Computed values

Calculations on monoclinic AgBi<sub>2</sub>O<sub>3</sub>F in P2<sub>1</sub>/m, No. 11 with r²SCAN+rVV10 yield an elastic stiffness constant C<sub>46</sub> of -4.6 GPa.
With r2SCAN, we obtain for orthorhombic YSc<sub>2</sub>Si<sub>4</sub> in Immm, No. 71 an elastic stiffness constant C<sub>11</sub> of 218 GPa, an elastic stiffness constant C<sub>12</sub> of 74.8 GPa, an elastic stiffness constant C<sub>13</sub> of 41.4 GPa, an elastic stiffness constant C<sub>22</sub> of 162 GPa, an elastic stiffness constant C<sub>23</sub> of 43.8 GPa and an elastic stiffness constant C<sub>33</sub> of 244 GPa.